Calculated properties

At the r2SCAN meta-GGA level, TiW2Al6 (C222) (P = 3 GPa) shows a largest Ti–ligand distance in the first coordination shell of 2.820 Å and a volume strain ε_V of -1.973 %.